First-principles data

Q: What does DFT-r2SCAN give for ZrICl (space group C2/m)?
A: The unit cell volume is 341.9 Å³, the number of formula units Z is 4 and the volume per atom is 28.49 Å³.

Q: What does BEEF-vdW give for Ca₃InAs₃ (space group Cm)?
A: The unit cell volume is 753.5 Å³ and the number of formula units Z is 4.

Task: estimate the MACE-MPA-0 (machine-learned potential) result for In₂Al₅Sb₄As₃ (space group R3m).
Answer: unit cell volume (hexagonal axes, Z = 3) 1206 Å³

Task: estimate the rigid-ion Morse (force field) result for CaZn₂O₃ (space group P3m1).
Answer: unit cell volume 165.0 Å³ and number of formula units Z 2

Q: What does DFT-r2SCAN give for SnSTe (space group I2₁2₁2₁)?
A: The unit cell volume is 423.6 Å³, the number of atoms in the cell is 12 and the volume per atom is 35.30 Å³.

Q: What does DFT-r2SCAN give for Ra3Au2 (space group C2/m)?
A: The unit cell volume is 877.6 Å³, the number of formula units Z is 4 and the volume per atom is 43.88 Å³.

Task: estimate the AM05 result for Hf4AlPC2 (space group P-6m2).
Answer: unit cell volume (8 atoms) 123.9 Å³

Q: What does DFT (LDA) give for 3R-molybdenum(IV) sulfide?
A: The unit cell volume (hexagonal axes, 9 atoms) is 152.3 Å³ and the volume per atom is 16.93 Å³.

Task: estimate the r²SCAN+rVV10 result for SrAg₂Se₂ (space group P3̄m1).
Answer: unit cell volume (5 atoms) 121.8 Å³ and volume per atom 24.36 Å³

Q: What does HISS+SOC give for La₄Ga₄SeS (space group C2/m)?
A: The unit cell volume (20 atoms) is 502.3 Å³.

Q: What does rVV10 give for YHgNS (space group R3̄m)?
A: The unit cell volume (hexagonal axes, 24 atoms) is 482.1 Å³ and the volume per atom is 20.09 Å³.

Q: What does DFT-PBEsol give for Rb₂LuScS₄ (space group P2/m)?
A: The unit cell volume (Z = 1) is 195.1 Å³ and the volume per atom is 24.38 Å³.

Q: What does DFT-r2SCAN give for Al₂Te₂Se (space group Cc)?
A: The unit cell volume is 613.8 Å³ and the number of atoms in the cell is 20.

Task: estimate the TM result for BaSr₃O₄ (space group Cmmm).
Answer: unit cell volume (16 atoms) 291.8 Å³

Task: estimate the DFT-r2SCAN result for NiAl₂Cu₅ (space group Pmmm).
Answer: unit cell volume 95.92 Å³ and number of formula units Z 1

Task: estimate the DFT-r2SCAN result for HfFe4Ge2 (space group Pnnm).
Answer: unit cell volume (Z = 2) 196.8 Å³

Task: estimate the DFT-PBE result for rhodium sesquioxide (space group R3̄c).
Answer: unit cell volume (hexagonal axes) 325.2 Å³ and number of formula units Z 6

Q: What does DFT-PBEsol give for B1 gallium(III) nitride?
A: The unit cell volume is 75.29 Å³ and the number of atoms in the cell is 8.

Q: What does r²SCAN+rVV10 give for Ta₂WTe₆ (space group C2/m)?
A: The unit cell volume (Z = 2) is 477.2 Å³.

Q: What does DFT-HSE06 give for Sr2PtCd (space group R3m)?
A: The unit cell volume (hexagonal axes, 12 atoms) is 441.5 Å³.

Task: estimate the r²SCAN+rVV10 result for La₈CoTe₇ (space group Fm3̄m).
Answer: unit cell volume 2131 Å³, number of formula units Z 4 and volume per atom 33.29 Å³

Task: estimate the revPBE result for SnGeO4 (space group C2).
Answer: unit cell volume (24 atoms) 481.1 Å³

Task: estimate the DFT-r2SCAN result for Ta₃O₈ (space group Pmma).
Answer: unit cell volume (44 atoms) 591.4 Å³ and volume per atom 13.44 Å³

Task: estimate the HISS result for Lu₃Sb₂S (space group P3̄m1).
Answer: unit cell volume 150.7 Å³ and number of atoms in the cell 6